First-principles data

LDA run on 1T-PtS2, Be(Pt), 1 in 9 finished: calculated gap between filled and empty levels = 0.000 eV
MACE-MPA-0 (machine-learned potential) run on Mg2HgCdTe4 in P3m1, no. 156 finished: bulk modulus = 34 GPa